Computed values

According to GGA-PBE, Zn4SSe2Te [No. 156] has a unit cell volume of 192.7 Å³ and a number of atoms in the cell of 8.

According to PET-OMat-S (machine-learned potential), Sc2InN3 [No. 164] has a unit cell volume of 72.15 Å³ and a number of formula units Z of 1.

According to r²SCAN+rVV10, Sr2As [R-3m] has a unit cell volume (hexagonal axes, Z = 3) of 398.4 Å³.

According to MACE-MPA-0 (machine-learned potential), Ni3TeO6 [No. 146] has a cell volume (hexagonal axes, Z = 3) of 322.2 Å³.

According to LDA, Y2HfIr3 [No. 123] has a conventional cell volume of 108.9 Å³ and a number of atoms in the cell of 6.

At the PET-MAD-S 1.6 (machine-learned potential) level, TaNbP2 [No. 156] shows a unit cell volume of 77.54 Å³, a number of atoms in the cell of 4 and a volume per atom of 19.39 Å³.

At the PET-OMAD-S (machine-learned potential) level, Ge2Si [No. 74] shows a unit cell volume (Z = 4) of 260.9 Å³.

According to MACE-MPA-0 (machine-learned potential), MgAgZn2 [No. 65] has a unit-cell volume of 135.7 Å³ and a number of formula units Z of 2.

At the PET-MAD-S 1.6 (machine-learned potential) level, WC-type HfS [No. 187] shows a unit-cell volume of 34.15 Å³ and a number of atoms in the cell of 2.

According to HSE06+D3(BJ), Ti2GeAsTe2 [No. 115] has a conventional cell volume (Z = 1) of 115.7 Å³.

According to PET-OMat-S (machine-learned potential), cubic CsPbCl3 [Pm-3m] has a unit cell volume (Z = 1) of 188.6 Å³.

At the r²SCAN level, La2Mo3S12 [P-421m] shows a unit cell volume (Z = 2) of 1105 Å³.

At the rigid-ion Morse (force field) level, Zr3TiSi4O16 [No. 5] shows a unit cell volume of 474.7 Å³, a number of formula units Z of 2 and a volume per atom of 9.890 Å³.

According to HSE06+D3, alpha-PbF2 [No. 62] has a cell volume V (Z = 4) of 190.2 Å³.

According to r²SCAN, RhPdZn2 [No. 225] has a cell volume of 216.5 Å³, a number of formula units Z of 4 and a volume per atom of 13.53 Å³.

At the vdW-DF3-opt1 level, RhGeO4 [Cmmm] shows a volume of the conventional unit cell (12 atoms) of 119.7 Å³ and a volume per atom of 9.975 Å³.

At the PET-OMat-S+D3(BJ) (machine-learned potential) level, CsRbAgP [No. 40] shows a volume of the unit cell of 517.0 Å³ and a number of formula units Z of 4.

According to SCAN, Li2SeO4 [No. 91] has a unit cell volume of 269.9 Å³ and a number of atoms in the cell of 28.

According to r²SCAN+rVV10, HgCdPCl [No. 51] has a unit cell volume of 438.9 Å³ and a number of formula units Z of 4.

At the r²SCAN+rVV10 level, Ag2MgO2 [P41212] shows a cell volume V (20 atoms) of 281.2 Å³ and a volume per atom of 14.06 Å³.

At the PET-OMAD-S (machine-learned potential) level, Pb4CdSTe4 [No. 166] shows a volume of the unit cell (hexagonal axes) of 913.1 Å³ and a number of formula units Z of 3.

At the GGA-PBEsol level, Ti3Ta2Sb [No. 123] shows a cell volume V (Z = 1) of 104.4 Å³.

According to GGA-PBEsol, TaNbAsP [Pc] has a conventional cell volume of 130.3 Å³ and a number of formula units Z of 2.

According to r²SCAN, SnNi3 [No. 139] has a unit cell volume of 201.1 Å³ and a number of atoms in the cell of 16.

According to MACE-MPA-0 (machine-learned potential), Ba2NbSnO6 [No. 123] has a cell volume V of 147.7 Å³ and a number of formula units Z of 1.

According to GGA-PBEsol, B2 TiCo [No. 221] has a cell volume (Z = 1) of 25.49 Å³ and a volume per atom of 12.74 Å³.

According to r²SCAN, Al2CS [No. 33] has a cell volume of 243.8 Å³, a number of formula units Z of 4 and a volume per atom of 15.24 Å³.

According to r²SCAN+U, KNa2MnF6 [P-1] has a cell volume (20 atoms) of 270.0 Å³ and a volume per atom of 13.50 Å³.

At the GGA-PBE level, CsKS3 [No. 36] shows a unit cell volume (20 atoms) of 650.9 Å³.

According to r²SCAN, BaPd2Sb2 [No. 129] has a unit cell volume of 246.0 Å³ and a number of atoms in the cell of 10.

According to GGA-PBE, NiPd8Al [Cmmm] has a conventional cell volume of 294.0 Å³ and a number of formula units Z of 2.

According to r²SCAN+rVV10, Cr5O9Cl6 [No. 146] has a volume of the conventional unit cell (hexagonal axes) of 1197 Å³ and a number of formula units Z of 3.